DFT results

When As5Ga4In2P [#25] (under uniaxial strain of -3.6% in the [001] direction) is calculated with B3LYP, the softest optical mode frequency at q = 0 (negative if unstable) is 54.35 cm^-1.